Simulation summary

| crystal | symmetry | theory | result |
|---|---|---|---|
| AcTcPO | P4/nmm | DFT (r2SCAN) | ΔHf -2.08 eV atom⁻¹ |
| Ba4Se3Br | I4/mmm | r2SCAN+rVV10 | incompressibility 40 GPa |
| C₁₆H₁₄N₂O₃S | P1̄ | r2SCAN with spin–orbit coupling | VB spin splitting 0.00 meV; valence-band linear Rashba/Dresselhaus spin-splitting coefficient 0.00 eV Å; spin splitting ΔCB 0.00 meV; SOC-induced spin-splitting parameter α (conduction band) 0.00 eV Å |
| ZnCd₃S₂Te₂ | Cm | DFT (PBEsol) | average electron effective mass 0.08 mₑ |